Simulation summary

CuMnS<sub>4</sub> (No. 14), double counting: fixed, bands: r2scan, kelvin: 600 by r2SCAN+DMFT at 600 K with a fixed double counting → proportion of states on the magnetic ions at the poorer edge of the DMFT band gap, defined as 0 if the gap is absent or set by a broad band 0.00 %, site-averaged persistent magnetic moment μ_Mn in DMFT 3.48 Bohr magnetons
Mn<sub>2</sub>C (No. 58) by DFT (PBEsol) → ΔH<sub>f</sub> -0.06 eV per atom
Zr3ZnO (Cmcm), (130) surface, ending in Zn over Zr by DFT (r2SCAN) → electron work function 3.71 eV
AgCo<sub>5</sub>S<sub>8</sub> (No. 216), temperature: 300 K by DFT (r2SCAN) → percentage ratio of third-order to harmonic forces under classical thermal sampling 16, percentage contribution of four-phonon processes to the scattering of heat-carrying phonons 5, coherence contribution to lattice thermal conductivity in percent 1
Heusler LuPd<sub>2</sub>In(111) by DFT (r2SCAN) → electron work function 4.38 eV
CaHf(AsO4)2 (C2/m) by DFT (r2SCAN) → m<sub>h</sub>* (∥ b) 1.4 mₑ, hole effective mass at 5° from the c axis 16 mₑ
amorphous Hf65Al20Si15 oxynitride with 50% N by r2SCAN+rVV10 (remark: a learned potential made the glass) → Cahill-Pohl lower limit to the thermal conductivity at 300 K 0.99 W/mK, κ<sub>min</sub> (Cahill-Pohl, high-T limit) 1.1 W/mK, v<sub>L</sub> 5.13 km s⁻¹, S-wave velocity 2.77 km s⁻¹
YAu<sub>7</sub>Zn<sub>5</sub> (No. 44) by DFT (r2SCAN) → Im ε<sub>inter</sub> at ħω = 3 eV 7.3, Im ε<sub>inter</sub> at ħω = 5 eV 5.2
Mg2AlSbO6 (R3), electrons by HSE06 + spin-orbit coupling → Seebeck coefficient at 900 K and a carrier concentration of 1e+18 cm⁻³ -524 μV/K, Seebeck coefficient at 900 K and a carrier concentration of 1e+19 cm⁻³ -327 μV/K, Seebeck coefficient at 900 K and a carrier concentration of 1e+20 cm⁻³ -148 μV/K
BaIn2As2 (P21/m) by r2SCAN+rVV10 shifted to the HSE06 gap → calculated onset energy in excess of the band gap E<sub>g</sub> 0.50 eV, optical absorption edge at 10 μm⁻¹ (direct transitions only) 1.93 eV, direct absorption coefficient at 589 nm 15 per μm, photovoltaic efficiency limit of a 0.5 μm film from direct optical transitions 14.6 %
Sr<sub>4</sub>Ni<sub>3</sub>As (No. 25) by DFT (PBEsol) → Debye characteristic temperature from elastic data 228.4 K
ZrFe<sub>5</sub>B<sub>2</sub> (No. 71) by DFT (r2SCAN) → V<sub>zz</sub>(Zr) -2.22 ×10²¹ V/m², η of the EFG at Zr 0.81, absolute value of the nuclear quadrupole coupling constant of zirconium 9.46 MHz, highest pure quadrupole resonance frequency of zirconium 2.58 MHz, V<sub>zz</sub>(B) 0.34 ×10²¹ V/m², η of the EFG at B 0.81
Au<sub>8</sub>Al<sub>2</sub>Sn (No. 12) by DFT (r2SCAN) → mean Bader charge on gold atoms -0.60 e, mean Bader charge on aluminum atoms 1.99 e, mean Bader charge on tin atoms 0.78 e
Rb<sub>2</sub>KPuF<sub>6</sub> (No. 14) by hybrid DFT (HSE06) → calculated energy band gap 3.63 eV
shandite Rh<sub>3</sub>Sn<sub>2</sub>S<sub>2</sub> (No. 166) by r2SCAN+rVV10 (remark: the magnetic order is undecided) → net magnetic moment μ 0.07 Bohr magnetons per atom
Cd2Ge3O8 (C2/m) by DFT (r2SCAN) → ΔH<sub>f</sub> -1.69 eV per atom
CaLa<sub>2</sub>Ta<sub>2</sub>N<sub>6</sub> (No. 139) by DFT (r2SCAN) → C11 276 GPa, C12 140 GPa, C13 68.7 GPa, C33 232 GPa, C44 50.5 GPa, C66 143 GPa
ErP (Fm-3m) by DFT (r2SCAN) → electronic DOS at the Fermi energy 0.079 per eV per atom
TaNbCN (No. 25) by PBEsol+DMFT → maximum long-time d-shell magnetic moment in the paramagnetic phase 0.084 Bohr magnetons, maximum instantaneous local moment of a d shell 1.637 Bohr magnetons, QP mass enhancement 1.046
ordered Cu<sub>2</sub>GeSe<sub>0.5</sub>S<sub>0.5</sub>Te<sub>2</sub> (No. 8) by MS2 → calculated energy band gap 0.00 eV
La<sub>7</sub>Mg (No. 225) by DFT (r2SCAN) → reflectivity (450 nm) 74 %, reflectivity (550 nm) 75 %, reflectivity (633 nm) 75 %, reflectivity (650 nm) 75 %
Ag2SeS (Cm) by DFT (r2SCAN) → ρλ along the worst axis 52.6 ×10⁻¹⁶ Ω m²
Al<sub>5</sub>As<sub>3</sub>Se<sub>3</sub> (No. 6), neutral arsenic self-interstitial (As<sub>i</sub>), supercell of 33 atoms by hybrid DFT (HSE06) (remark: doubtful) → calculated largest gap near E<sub>F</sub> 0.769 eV
YScAuZn (No. 216) by DFT (r2SCAN) (remark: metallic, and in good metals electrons carry most of the heat) → K/G 2.71, longitudinal wave velocity 4.10 km s⁻¹, transverse speed of sound 2.04 km s⁻¹, average speed of sound 2.29 km s⁻¹, Debye temp. 247 K, minimal lattice thermal conductivity (k<sub>min</sub>) 0.60 W/mK
YCd<sub>4</sub>O(BO<sub>3</sub>)<sub>3</sub> (No. 8), n-type carriers by r2SCAN + spin-orbit coupling → peak τ-scaled power factor σS²/τ at 300 K 2.6 ×10¹⁰ W/(m K² s), peak τ-scaled power factor σS²/τ at 600 K 7.3 ×10¹⁰ W/(m K² s), peak τ-scaled power factor σS²/τ at 900 K 13 ×10¹⁰ W/(m K² s)
ScHf<sub>3</sub>Zr<sub>2</sub>N<sub>6</sub> (No. 12) by DFT (r2SCAN) → atomic volume 11.7 Å^3/atom
Rb<sub>2</sub>TeO<sub>3</sub> (No. 12) by G0W0 from r2SCAN (with r2SCAN's spin-orbit coupling added) → calculated minimum direct band gap (G0W0+SOC) 6.38 eV, lowest direct bandgap relative to the fundamental bandgap (one-shot GW with spin-orbit interaction) 0.13 eV
TaB(010) (Cmcm)/BaSnF6(10-10) (R-3) by r2SCAN+rVV10 with HSE06 band edges (remark: this method failed a lab check: a barrier's change between two metals on one substrate) → n-type Schottky barrier 0.310 eV, p-type Schottky barrier 7.44 eV
La<sub>2</sub>Ir<sub>3</sub>PdSn<sub>4</sub> (No. 115) by DFT (r2SCAN) → electronic DOS at the Fermi energy 0.64 per eV per atom
Mn2Ta2O7 (C2/m) by hybrid DFT (HSE06) (remark: not the ground state) → largest local magnetic moment (spin contribution) 4.390 Bohr magnetons
CoPO<sub>3</sub>F·3H<sub>2</sub>O (No. 2) by r2SCAN+U+rVV10 → hole DOS mass m<sub>dh</sub> 5.3 mₑ, effective DOS N<sub>v</sub> (T = 300 K) 3e+20 per cm³, splitting between the top valence band and the next same-spin band 0.09 eV, splitting between the highest spin-up and highest spin-down valence states 0.24 eV
C<sub>3</sub>S<sub>2</sub>Cl<sub>4</sub> (No. 14) by hybrid DFT (HSE06) → calculated E<sub>g</sub>^dir 2.68 eV, calculated E<sub>g</sub> (with SOC) 2.67 eV